Computed values

Pu₂Cl₂F₃ [C2/m] / r2SCAN meta-GGA / me*: 28.00 m_0
RuAs₃ [P-1] / r2SCAN meta-GGA / me*: 0.47 m_0
Ca2ThTe2S2 [Cmmm] / GGA-PBEsol / me*: 0.27 m_0
PdSe6I2 [P-1], sheet, 2 layers / rVV10 / me*: 2.17 m_0
Pd₂PoO₄ [I4₁/a] / r2SCAN meta-GGA / me*: 1.80 m_0
Zn₂As₂O₇ [C2/c] / r2SCAN meta-GGA / me*: 0.35 m_0
Ac3ScRh2O9 [P-3m1] / r2SCAN meta-GGA / me*: 0.67 m_0
Bi2PdZrO6 [C2] / r2SCAN meta-GGA / me*: 1.10 m_0
C₁₀H₂₀I₂N₂O₂Si₂ [P2₁/c] / r2SCAN+rVV10 / me*: 19.00 m_0
LuAgSeTe [R-3m] / rMS-RPBEl / me*: 0.48 m_0
SrO₃ [Aea2] / r2SCAN meta-GGA / me*: 1.30 m_0
ordered Mo₀.₇₅W₀.₂₅O₃ [Cm], (001)-plane biaxial strain: +2% / r2SCAN+rVV10 (remark: doubtful) / me*: 1.20 m_0
BiNiO₃ [P-1] / r2SCAN+U / me*: 1.70 m_0
C₁₁H₁₂N₄ [C2/c] / r2SCAN+rVV10 / me*: 6.70 m_0
Ba2YGaO5 [P21/c] / r2SCAN meta-GGA / me*: 0.52 m_0
MgVO₂ [Fd-3m] / r2SCAN+U / me*: 0.40 m_0
Ba₂Sc₂O₅ [C2/m] / GGA-PBEsol / me*: 0.93 m_0
Cs2CaBr3Cl [Immm] / r2SCAN+rVV10 / me*: 0.40 m_0
CsNa2Cu3P2 [R-3m] / r2SCAN meta-GGA / me*: 0.20 m_0
CO2-III [Cmce] / r2SCAN+rVV10 / me*: 0.71 m_0
Ba₂MnZrTe₅ [Cmc2₁] / r2SCAN+rVV10 / me*: 0.51 m_0
Ba₂ThPoO₆ [R-3] / r2SCAN meta-GGA / me*: 1.00 m_0
Zn3PCl2I [Pm] / GLLB-SC / me*: 0.28 m_0
Na₂Hf₃ZrN₆ [Cm] / GGA-PBEsol (remark: doubtful) / me*: 0.63 m_0
C13H10N4S5 [C2] / HLE16 (remark: doubtful) / me*: 2.75 m_0
SrGe₂F₆ [C2/m] / r2SCAN+rVV10 / me*: 0.86 m_0
MgCd₂Se₃ [P3m1], cell parameters taken from MgCd₂S₃ / GGA-PBEsol / me*: 0.11 m_0
C₁₀H₂₄Mn₂O₁₄ [P-1] / r2SCAN+rVV10 / me*: 6.40 m_0
Rb₂AgRhF₆ [Fm-3m] / r2SCAN meta-GGA / me*: 1.00 m_0
In₅AlP₆ [P-4m2] / DFT-LDA / me*: 0.07 m_0
Ba2CaAl2P4 [C2/m] / r2SCAN+rVV10 / me*: 0.36 m_0
TlTaO₄ [P2/c] / r2SCAN meta-GGA / me*: 0.77 m_0